Computed values

Nb3Ir (Pm-3n) by MACE-MPA-0 (machine-learned potential) -> K0 202 GPa